B1 PbS / GGA-PBEsol / unit cell volume 205.7 Å³ / number of atoms in the cell 8 / volume per atom 25.71 Å³
CuPt2Mo4Nb (P-4m2) / HSE06 hybrid DFT / unit cell volume 121.3 Å³ / number of formula units Z 1
In10Li2PrLa (I4/mmm) / GGA-PBEsol / unit cell volume 675.1 Å³ / number of formula units Z 2
GaIn2Sb3 (I-4m2) / GGA-PBE / unit cell volume 417.1 Å³ / number of atoms in the cell 12
BiGeTe3 (R-3) / r²SCAN+D4 / unit cell volume (hexagonal axes) 1033 Å³ / number of atoms in the cell 30
ScHgRbTe3 (Cmcm) / r²SCAN+rVV10 / unit cell volume (Z = 4) 792.7 Å³
Pb4SSeTe2 (R3m) / SevenNet-0 (machine-learned potential) / unit cell volume (hexagonal axes) 765.5 Å³ / number of atoms in the cell 24
HfRhGa (P-62m) / r2SCAN meta-GGA / unit cell volume 149.1 Å³ / number of formula units Z 3
Ga2PSb (P3m1) / GGA-PBEsol / unit cell volume 96.68 Å³ / number of atoms in the cell 4 / volume per atom 24.17 Å³
NdOI (P4/nmm) / r²SCAN+D3(BJ) (remark: doubtful: the cell isn't fully relaxed) / unit cell volume (6 atoms) 150.7 Å³
Ta2Hf3Si6S (Pmmn) / r2SCAN meta-GGA / unit cell volume (24 atoms) 383.3 Å³ / volume per atom 15.97 Å³
GeSi5N8 (R-3m) / GGA-PBEsol / unit cell volume (hexagonal axes) 359.8 Å³ / number of formula units Z 3
YB3C3 (Pmma) / r2SCAN meta-GGA / unit cell volume 149.2 Å³ / number of formula units Z 2
MgBa2TeO6 (Fm-3m) / r2SCAN meta-GGA / unit cell volume 536.7 Å³ / number of formula units Z 4
Ti2ZrS6 (C2/m) / r2SCAN meta-GGA / unit cell volume (Z = 2) 386.8 Å³
AlGaFe2 (Pmmm) / r2SCAN meta-GGA / unit cell volume 207.5 Å³ / number of formula units Z 4